We ran r2SCAN on rhombohedral Hf2CTe (R3m) and found that its density of states within about 0.4 eV of the Fermi energy is 0.169 states/eV per atom.